Computed values

Q: What does r²SCAN give for Zr3NiAs2 (space group Pnma, #62)?
A: The cell volume V (Z = 4) is 431.3 Å³ and the volume per atom is 17.97 Å³.

Task: estimate the rVV10 result for VS2 (space group P6_3mc, #186) (remark: not the ground state; doubtful).
Answer: unit-cell volume (Z = 2) 106.4 Å³

Task: estimate the r²SCAN result for Nb6GaGe (space group Pm-3).
Answer: unit cell volume 136.8 Å³ and number of formula units Z 1

Task: estimate the HSE06 result for MgAl2O4 spinel (space group Fd-3m, #227).
Answer: cell volume V (56 atoms) 527.3 Å³

Task: estimate the r²SCAN result for GeAs2Te4 (space group R-3m, #166).
Answer: unit cell volume (hexagonal axes) 601.2 Å³ and number of atoms in the cell 21

Task: estimate the r2SCAN+rVV10 result for CsNaS (space group P4/nmm, #129).
Answer: volume of the unit cell (Z = 2) 176.5 Å³

Task: estimate the r²SCAN result for Ca5Pd6In (space group Immm, #71).
Answer: unit-cell volume (24 atoms) 496.8 Å³

Task: estimate the rev-vdW-DF2 result for Nb(NS2)8(AsF6)7F6 (space group C2/m, #12).
Answer: cell volume V 2566 Å³ and number of formula units Z 2

Q: What does PBEsol give for LiAgZnBr4 (space group I-4, #82)?
A: The unit-cell volume is 382.9 Å³ and the number of atoms in the cell is 14.

Q: What does PET-OMat-S (machine-learned potential) give for Ni6In2Sn4BiSb (space group P1, #1)?
A: The unit cell volume is 259.8 Å³ and the number of formula units Z is 1.

Q: What does r²SCAN give for B2 ZrRu (space group Pm-3m)?
A: The cell volume V (2 atoms) is 34.62 Å³.

Q: What does AM05 give for cubic Laves phase NdIr2?
A: The unit-cell volume is 435.1 Å³ and the number of atoms in the cell is 24.

Q: What does r²SCAN give for RhF3 (space group C2/c, #15)?
A: The unit-cell volume (Z = 8) is 425.9 Å³.

Q: What does PBEsol give for ferroelectric LiNbO3 (space group R3c)?
A: The volume of the conventional unit cell (hexagonal axes) is 315.6 Å³, the number of atoms in the cell is 30 and the volume per atom is 10.52 Å³.

Q: What does PBEsol give for CoPtB (space group Ima2)?
A: The unit cell volume is 123.9 Å³ and the number of formula units Z is 4.

Q: What does PBEsol give for RbGaGe (space group P6_3/mmc, #194)?
A: The cell volume V is 176.1 Å³, the number of formula units Z is 2 and the volume per atom is 29.34 Å³.

Task: estimate the r2SCAN+rVV10 result for C10H7Sb3 (space group P-1, #2).
Answer: unit-cell volume (40 atoms) 599.6 Å³

Q: What does vdW-DF3-opt2 give for InB2P2Sb (space group P3m1)?
A: The volume of the unit cell (Z = 1) is 109.6 Å³.

Task: estimate the PBEsol result for Mo2WO9 (space group P-3m1, #164).
Answer: unit-cell volume 163.6 Å³ and number of formula units Z 1

Q: What does SevenNet-l3i5 (machine-learned potential) give for Cs2Nb2I3Br3 (space group Amm2, #38)?
A: The unit-cell volume (20 atoms) is 808.9 Å³ and the volume per atom is 40.45 Å³.

Task: estimate the r²SCAN result for KErH2 (space group P-3m1).
Answer: unit-cell volume (Z = 1) 79.99 Å³ and volume per atom 20.00 Å³

Q: What does HSE06 give for ZrCo2Al (space group Pm-3m, #221) (remark: doubtful)?
A: The volume of the unit cell (Z = 4) is 239.3 Å³ and the volume per atom is 14.96 Å³.

Q: What does r2SCAN+rVV10 give for Rb2NaInCl6 (space group P2_1/c, #14)?
A: The unit cell volume (20 atoms) is 550.0 Å³.

Q: What does PET-OMAD-S (machine-learned potential) give for L-SbOF (space group Pnma, #62)?
A: The conventional cell volume is 210.2 Å³ and the number of atoms in the cell is 12.